DFT results

formula & symmetry & functional & result \\
\hline
rhombohedral Ir$_{4}$VTaMg$_{2}$ & #166 & DFT-PBE & cell volume (hexagonal axes) 363.4 Å³; number of atoms in the cell 24; volume per atom 15.14 Å³ \\
6H-SiC & #186 & r2SCAN+rVV10 & cell volume 123.6 Å³; number of formula units Z 6 \\